Within PBEsol, hexagonal NiSe (P63/mmc) is found to have a volume of the conventional unit cell of 58.99 Å³ and a number of formula units Z of 2.
orthorhombic Y2Cu3Ga (Imm2) was studied in r2SCAN, where its volume of the conventional unit cell equals 230.5 Å³ and its number of atoms in the cell equals 12.
tetragonal CuCd2AlTe4 (I-42m) was studied in HSE06+D3, where its volume of the unit cell (Z = 2) equals 475.4 Å³.
Within r2SCAN, orthorhombic Mg3ZnS4 (Pmn2_1) is found to have a unit cell volume (16 atoms) of 350.6 Å³.
Within PBEsol, tetragonal MgNiH2 (P4/mmm) is found to have a unit-cell volume (Z = 1) of 33.34 Å³ and a volume per atom of 8.334 Å³.
monoclinic Sr2CdSn3 (Cm) was studied in rev-vdW-DF2, where its conventional cell volume equals 375.8 Å³ and its number of formula units Z equals 2.
Within PBEsol, monoclinic Fe2Pt4Pd3 (C2/m) is found to have a volume of the unit cell (18 atoms) of 256.1 Å³ and a volume per atom of 14.23 Å³.
hexagonal Eu4Au9Hg13 (P-6m2) was studied in PBE+U, where its unit-cell volume (Z = 1) equals 652.9 Å³.